- Ga3Zn4CuBa2 (space group P-4m2): r²SCAN Ba 5p PDOS per atom integrated over occupied states 6.0, centre of gravity of the occupied Ba 5p states with respect to the Fermi energy -13.37 eV, Cu 3d PDOS per atom integrated over occupied states 9.8, centre of gravity of the occupied Cu 3d states with respect to the Fermi energy -2.84 eV, Zn 3d PDOS per atom integrated over occupied states 10, centre of gravity of the occupied Zn 3d states with respect to the Fermi energy -7.30 eV
- CoLuKO3 (space group Cmcm): r2SCAN+U Co 3d PDOS per atom integrated over occupied states 7.2, centroid of the occupied Co 3d PDOS (E_VBM = 0) -3.30 eV, O 2p PDOS per atom integrated over occupied states 5.1, centroid of the occupied O 2p PDOS (E_VBM = 0) -2.83 eV
- Fr2V3O8 (space group P4bm): r2SCAN+U V 3d PDOS per atom integrated over occupied states 3.0, centroid of the occupied V 3d PDOS (E_VBM = 0) -4.46 eV, O 2p PDOS per atom integrated over occupied states 4.8, centroid of the occupied O 2p PDOS (E_VBM = 0) -3.78 eV
- LiCl (space group P6_3mc): r²SCAN Cl 3p PDOS per atom integrated over occupied states 5.8, centroid of the occupied Cl 3p PDOS (E_VBM = 0) -0.92 eV